Computed values

Compound & Space group & Method & Remark & Result \\
\hline
GeSn5N8 & Pm & PBEsol & - & unit cell volume 218.8 Å³; number of formula units Z 1; volume per atom 15.63 Å³ \\
Ti2GeO6 & C222 & rigid-ion Morse (force field) & - & cell volume (18 atoms) 332.5 Å³; volume per atom 18.47 Å³ \\
GeMnO$_2$ & Cmc2$_1$ & r2SCAN+rVV10 & - & cell volume 212.1 Å³; number of atoms in the cell 16 \\
Pb2Mg3SnS6 & P3m1 & optB88-vdW & - & volume of the conventional unit cell (Z = 1) 269.1 Å³ \\
CaMg2N2 & P-3m1 & PBE & - & conventional cell volume (5 atoms) 66.97 Å³; volume per atom 13.39 Å³ \\
Ca$_6$GeO$_8$ & Fm$\bar{3}$m & PBEsol & - & volume of the conventional unit cell (60 atoms) 820.8 Å³; volume per atom 13.68 Å³ \\
Cs2Na2Tc2O3(PO4)2 & P-1 & HSE06 & - & volume of the unit cell 297.2 Å³; number of formula units Z 1 \\
MgO$_4$Zn$_3$ & P3m1 & PET-MAD-S 1.6 (machine-learned potential) & - & cell volume 94.40 Å³; number of atoms in the cell 8 \\
C$_4$GeN$_8$Si & P$\bar{4}$3m & r2SCAN & - & unit-cell volume (14 atoms) 307.6 Å³ \\
zirconium titanate & I4$_1$/a & PET-MAD-S 1.6 (machine-learned potential) & - & conventional cell volume (24 atoms) 257.7 Å³ \\
zirconium monogermanide & P6$_3$/mmc & MACE-MPA-0 (machine-learned potential) & doubtful: it relaxed to a cell whose proportions differ from the given one's by over 8% & cell volume (4 atoms) 81.94 Å³; volume per atom 20.48 Å³ \\
CaZn$_5$Zr$_4$ & P4/mmm & PET-OMAD-S (machine-learned potential) & - & volume of the unit cell 187.2 Å³; number of atoms in the cell 10 \\